DFT results

Compound, Space group, Case, lab value, Method, Remark, Result
MgHgTe2, Pmn21, "+1.5% uniaxial strain along [010], other dimensions held", -, vdW-DF2, -, calculated smallest direct gap 0.383 eV
Au₂HgCl₃I, P1, -, -, DFT (PBEsol), doubtful: it relaxed to a cell whose proportions differ from the given one's by over 8%, calculated smallest direct gap 1.467 eV
ZnSnF6, R-3, +3% biaxial strain in the (0001) plane, -, DD-RSH-CAM, -, calculated smallest direct gap 10.79 eV
SrAsPN₄, Cc, -, -, DFT (LDA), -, calculated smallest direct gap 3.101 eV
CH₃N₃O₂Se, P-1, +0.8% isotropic strain within the (010) plane, -, HSE06+D3, -, calculated smallest direct gap 5.214 eV
wurtzite MgSe, -, uniaxially strained by -2.25% along [11-20], "unstrained MgSe (zinc blende, F-43m): band gap 4.05 eV (300 K)", MN15, -, "calculated smallest direct gap 4.721 eV; energy relative to the unstrained cell 1.926 meV/atom; uniaxial stress, positive in tension -1.040 GPa"
HgZn2Te3, Cc, "(010) surface, 13.2 Å film", -, PBEsol+D3(BJ), -, calculated smallest direct gap 1.251 eV
HfZrGe₂O₈, Cm, -, -, DFT (r2SCAN), -, calculated smallest direct gap 4.622 eV
C₄H₉PO₄S, Pc, -, -, HSE03, -, calculated smallest direct gap 5.193 eV
HgZnSe₂, Cm, under 2 GPa pressure, -, MN12-SX, -, calculated smallest direct gap 0.922 eV
MgCN₂, P6₃/mmc, +2.25% [1-100]/[11-20] shear strain, -, hybrid DFT (HSE06), -, calculated smallest direct gap 5.289 eV
C₂₂H₁₇N, C2, under 3 GPa pressure, -, r2SCAN+D3(BJ)-ATM, -, calculated smallest direct gap 2.878 eV